At the r²SCAN+U level, cubic Ba2 Co1 O6 U1 (Fm3̄m) shows a net spin moment of 0.00 μ_B/atom.
At the r²SCAN+U level, trigonal Br6 In1 Sr1 U1 (P3̄1c) shows a net spin moment of 0.33 μ_B/atom.
At the revTPSS level, Ir3Cu (Pm-3m) shows a net spin moment of 0.00 μ_B/atom.
According to DFT-r2SCAN, hexagonal Sn3 Ta2 Zr3 (P6₃/mcm) has a net spin moment of 0.00 μ_B/atom.
At the r²SCAN+rVV10 level, rhombohedral Ga1 O6 Sc3 (R3̄) shows a net spin moment of 0.00 μ_B/atom.
At the DFT-r2SCAN level, trigonal Cr1 In28 Mg3 N32 (P3m1) shows a net spin moment of 0.00 μ_B/atom.
According to r²SCAN+rVV10, rhombohedral Ce1 Na3 Se8 U3 (R3̄m) has a net spin moment of 0.60 μ_B/atom.
At the DFT-r2SCAN level, orthorhombic B2 Mn4 Zr1 (Cmmm) shows a net spin moment of 0.00 μ_B/atom.
According to DFT-r2SCAN, cubic Au1 Mn5 S8 (F4̄3m) has a net spin moment of 0.71 μ_B/atom.
At the r²SCAN+rVV10 level, Y4P3S (I4/mmm) shows a net spin moment of 0.00 μ_B/atom.
According to DFT-HSE06, triclinic ordered Ga₀.₇₅Al₁.₂₅O₃ (P1) has a net spin moment of 0.00 μ_B/atom.
According to revTPSS, hexagonal Fe2 O9 Se3 (P6₃/m) (remark: in its own antiferromagnetic order) has a net spin moment of 0.00 μ_B/atom.
At the DFT (LDA) level, cubic In12 Mn1 (Im3̄) (at a pressure of 2 GPa) shows a net spin moment of 0.24 μ_B/atom.
According to r²SCAN+D4, monoclinic C1 F4 (C2/c) has a net spin moment of 0.00 μ_B/atom.
According to r²SCAN+rVV10, monoclinic K6 P5 S20 Yb3 (C2/c) has a net spin moment of 0.03 μ_B/atom.
According to DFT-r2SCAN, Na2CaPaS4 (P2/m) has a net spin moment of 0.00 μ_B/atom.
At the DFT-PBEsol level, FeAlO4 (I41md) shows a net spin moment of 0.00 μ_B/atom.
At the DFT-r2SCAN level, cubic Cs8 Sb4 Sn1 (Fd3̄m) shows a net spin moment of 0.00 μ_B/atom.
At the DFT-r2SCAN level, U2PtSi2 (C2/m) shows a net spin moment of 0.00 μ_B/atom.
At the DFT-PBEsol level, monoclinic Mg1 O2 V1 (C2/m) (ε = +2% along [100], all other strain components zero) shows a net spin moment of 0.00 μ_B/atom.
At the rev-vdW-DF2 level, orthorhombic Br1 Sb1 Se1 (Pnma) shows a net spin moment of 0.00 μ_B/atom.
At the r²SCAN+rVV10 level, SrSc2S4 (Pnma) shows a net spin moment of 0.00 μ_B/atom.
According to DFT-r2SCAN, hexagonal Fe1 Pt2 (P6₃/mmc) has a net spin moment of 1.37 μ_B/atom.
According to DFT-r2SCAN, monoclinic Ca1 Eu1 H2 I2 O2 (Cm) has a net spin moment of 0.88 μ_B/atom.